Computed values

| crystal | symmetry | functional | remark | result |
|---|---|---|---|---|
| orthorhombic strontium titanate | Amm2, #38 | DFT (r2SCAN) | - | cell volume V 119.6 Å³; number of atoms in the cell 10 |
| orthorhombic RbGe3As3 | Pnma, #62 | DFT (r2SCAN) | - | cell volume V 800.2 Å³; number of atoms in the cell 28 |
| ZrB12 | Fm-3m | RPBE | - | cell volume V 406.5 Å³; number of atoms in the cell 52; volume per atom 7.818 Å³ |
| rhombohedral Ni2CuGe4 | R-3m, #166 | SevenNet-0 (machine-learned potential) | - | cell volume V (hexagonal axes, 21 atoms) 320.6 Å³ |
| hexagonal CaAgAs | P63mc, #186 | vdW-DF2 | - | cell volume V 146.6 Å³; number of formula units Z 2 |
| monoclinic ordered CaMg2Te1.5S1.5 | C2/m, #12 | DFT (LDA) | - | cell volume V (24 atoms) 548.5 Å³; volume per atom 22.85 Å³ |
| monoclinic PdSeS | P21/c, #14 | r²SCAN+rVV10 | - | cell volume V (12 atoms) 248.0 Å³; volume per atom 20.67 Å³ |
| monoclinic InBNP | Cm, #8 | DFT (PBEsol) | - | cell volume V (Z = 4) 212.2 Å³ |
| orthorhombic Ag2ZnGa | Fmmm, #69 | PET-MAD-S 1.6 (machine-learned potential) | - | cell volume V (16 atoms) 259.2 Å³; volume per atom 16.20 Å³ |
| triclinic Ba3P14 | P1, #1 | r²SCAN+rVV10 | - | cell volume V 452.5 Å³; number of atoms in the cell 17; volume per atom 26.62 Å³ |
| tetragonal La2Zr2O5S2 | I4/mmm, #139 | DFT (r2SCAN) | - | cell volume V (Z = 2) 396.0 Å³ |
| anti-Ruddlesden-Popper Ba4Sb2O | I4/mmm, #139 | DFT (PBEsol) | - | cell volume V (Z = 2) 499.1 Å³ |
| hexagonal Cd2WMoN4 | P-6m2, #187 | DFT (r2SCAN) | - | cell volume V 91.15 Å³; number of formula units Z 1 |
| rhombohedral ordered Ta0.2Nb0.8P | R-3m, #166 | DFT (PBE) | - | cell volume V (hexagonal axes) 491.7 Å³; number of atoms in the cell 30 |
| Nb2O5 | P2/m | MACE-MPA-0 (machine-learned potential) | doubtful | cell volume V (Z = 1) 101.3 Å³; volume per atom 14.47 Å³ |
| W4Pt | R-3m | r²SCAN+SOC | - | cell volume V (hexagonal axes, Z = 3) 238.1 Å³ |
| monoclinic InAl2N3 | Cc, #9 | SevenNet-l3i5 (machine-learned potential) | - | cell volume V (24 atoms) 292.4 Å³ |
| tetragonal ordered Hf0.5Zr0.5RuCo4 | P-4m2, #115 | DFT (r2SCAN) | - | cell volume V (12 atoms) 153.8 Å³ |
| MgNb2O5 | Cmcm | PET-OMAD-S (machine-learned potential) | - | cell volume V (32 atoms) 441.8 Å³ |
| monoclinic CaIrGaAl | C2/m, #12 | DFT (PBEsol) | - | cell volume V 305.8 Å³; number of formula units Z 4 |
| tetragonal Sr2RuHfO6 | I4/m, #87 | DFT (PBE) | - | cell volume V 263.8 Å³; number of atoms in the cell 20 |
| monoclinic K3LiIrO4 | C2/c, #15 | DFT (r2SCAN) | - | cell volume V (Z = 4) 586.8 Å³ |
| wurtzite gallium arsenide | - | DFT (r2SCAN) | - | cell volume V 91.01 Å³; number of atoms in the cell 4 |
| tetragonal CdGa2SnAs4 | I-42m, #121 | PET-OMat-S+D3(BJ) (machine-learned potential) | - | cell volume V (16 atoms) 409.0 Å³ |
| NiRh4Ga3 | Pmmm | DFT (r2SCAN) | - | cell volume V (Z = 1) 105.9 Å³ |
| tetragonal CuMn2NTe | P4/mmm, #123 | DFT (r2SCAN) | - | cell volume V 74.75 Å³; number of formula units Z 1; volume per atom 14.95 Å³ |
| SrPbAlNbO6 | Imm2 | DFT (r2SCAN) | - | cell volume V 542.8 Å³; number of atoms in the cell 40 |
| tetragonal RuMn | P4/mmm, #123 | DFT (PBEsol) | - | cell volume V (Z = 1) 24.44 Å³; volume per atom 12.22 Å³ |
| monoclinic GaAl5P4Sb2 | Cm, #8 | DFT (LDA) | - | cell volume V 538.7 Å³; number of formula units Z 2 |
| pyrite-type platinum dioxide | - | DFT (r2SCAN) | - | cell volume V 119.0 Å³; number of formula units Z 4 |
| orthorhombic CoRu2Ni2Si10 | Imm2, #44 | DFT (PBE) | - | cell volume V (Z = 2) 418.3 Å³ |
| Tl5USe5 | C2/m | r²SCAN+rVV10 | - | cell volume V 694.8 Å³; number of formula units Z 2 |